First-principles data

r2SCAN with the gap of G₀W₀@r2SCAN, with independent particles predicts that Li2SnSe2Cl2 (space group R-3m) (gap: G0W0, wavelength: 193, period: 100, width: 30, height: 150) has a film's refractive index n at 193 nm of 1.88 and a film's extinction coefficient k at 193 nm of 1.32. r2SCAN with the gap of HSE06, with independent particles gives tetragonal zircon bismuth orthovanadate (gap: HSE06, wavelength: 193, period: 100, width: 30, height: 150) a film's refractive index n at 193 nm of 2.82 and a film's extinction coefficient k at 193 nm of 1.17. r2SCAN+rVV10, with independent particles gives chalcopyrite zinc germanium diphosphide (gap: own, wavelength: 193, period: 100, width: 30, height: 150) a film's refractive index n at 193 nm of 1.63 and a film's extinction coefficient k at 193 nm of 2.73. r2SCAN, with independent particles gives KNi2Ir3S8 (space group C2/m) (gap: HSE06, wavelength: 193, period: 100, width: 30, height: 150) a film's refractive index n at 193 nm of 2.20 and a film's extinction coefficient k at 193 nm of 1.47.